Calculated properties

Within DFT (r2SCAN), MgNi2V (P4/mmm) (remark: With all its spins parallel, the crystal lies 6.4 meV per spin above this order in r2SCAN, which is far less than in the model. So its spins don't follow the model, and none of these values can be relied on) is found to have a Neel temperature of 123 K, a mean field temperature of 205 K, a Curie Weiss temperature of -149 K, a magnon bandwidth of 214 meV, a fastest magnon speed of 53 km/s and a slowest magnon speed of 26 km/s.